Computed values

Within r²SCAN+U, MnPdF4 (Cmmm, orthorhombic) is found to have a crystal density of 4.79 g/cm³.